Simulation summary

| Formula | Space group | System | Method | Result |
|---|---|---|---|---|
| tetradymite (Bi2Te2S) | No. 166 | N-for-Te substitution (N_Te), under the most favorable growth conditions for the defect | r2SCAN+rVV10 with HSE06 band edges | formation energy with the Fermi level at midgap 3.05 eV |
| Sm3HoO6 | R-3 | - | r²SCAN | cell volume per atom 15.9 Å3/atom |